Calculated properties

- orthorhombic platinum monosilicide (Pnma): vdW-DF3-opt2 cell volume (Z = 4) 121.8 Å³, volume per atom 15.22 Å³
- CsY10O10 (I4/mmm): r2SCAN+rVV10 cell volume (Z = 6) 2964 Å³
- OsTa3S6 (P6322): r2SCAN meta-GGA cell volume (20 atoms) 341.4 Å³
- cubic perovskite barium cerium oxide: r2SCAN meta-GGA cell volume (5 atoms) 87.80 Å³, volume per atom 17.56 Å³